r2SCAN run on BCu2InS4 (No. 82), absolute temperature 600 K finished: frequency below which heat is carried in 100 nm grains (50%) = 50 cm-1, frequency below which heat is carried in 100 nm grains (90%) = 75 cm-1
r²SCAN+rVV10 run on As4Ca3P2Sr3 (No. 189), absolute temperature 300 K finished: frequency below which heat is carried in 100 nm grains (50%) = 62 cm-1, frequency below which heat is carried in 100 nm grains (90%) = 127 cm-1
r2SCAN run on AlF6Rh (No. 148), absolute temperature 600 K finished: frequency below which heat is carried in 100 nm grains (50%) = 97 cm-1, frequency below which heat is carried in 100 nm grains (90%) = 304 cm-1
r2SCAN run on B2C2Mg (No. 58), absolute temperature 300 K finished: frequency below which heat is carried in 100 nm grains (50%) = 403 cm-1, frequency below which heat is carried in 100 nm grains (90%) = 745 cm-1
r²SCAN+U run on Mn2O9Sr3Ti (No. 164), absolute temperature 600 K finished: frequency below which heat is carried in 100 nm grains (50%) = 138 cm-1, frequency below which heat is carried in 100 nm grains (90%) = 380 cm-1
r²SCAN+rVV10 run on Se2TeZn3 (No. 9), absolute temperature 300 K finished: frequency below which heat is carried in 100 nm grains (50%) = 53 cm-1, frequency below which heat is carried in 100 nm grains (90%) = 108 cm-1
r2SCAN run on Be2K2Na4O5 (No. 136), absolute temperature 600 K finished: frequency below which heat is carried in 100 nm grains (50%) = 65 cm-1, frequency below which heat is carried in 100 nm grains (90%) = 202 cm-1
r2SCAN run on CuGeLa3S7 (No. 173), absolute temperature 600 K finished: frequency below which heat is carried in 100 nm grains (50%) = 43 cm-1, frequency below which heat is carried in 100 nm grains (90%) = 95 cm-1